Calculated properties

Q: What does HSE06 + SOC give for electrons in MgO2 (Pa-3)?
A: The Seebeck coefficient at 600 K (doping 1e+18 per cm³) is -863 μV/K, the Seebeck coefficient at 600 K (doping 1e+19 per cm³) is -665 μV/K, the Seebeck coefficient at 600 K (doping 1e+20 per cm³) is -466 μV/K and the Seebeck coefficient at 600 K (doping 1e+21 per cm³) is -268 μV/K.